DFT results

crystal  space group  theory  result
monoclinic RbMoRe2As3  P21/m  r2SCAN+rVV10  unit cell volume (Z = 2) 334.0 Å³
monoclinic TaNi3  P21/m  PET-OMat (a learned potential that was trained on PBE), at its own relaxed structure and not DFT's  unit cell volume (Z = 4) 196.8 Å³; volume per atom 12.30 Å³
Y7Te2  Pnma  r2SCAN+rVV10  unit cell volume (Z = 4) 1116 Å³
triclinic CuAgHgSnS2Se2  P1  GGA-PBEsol  unit cell volume (Z = 2) 382.3 Å³